With an optimally tuned hybrid with spin-orbit coupling, we obtain for TlSrI3 in Pnma a computed band gap of 4.5 eV.